[BLYP] 2-manganese tetraphosphide: spin moment of Mn = 0.00 μB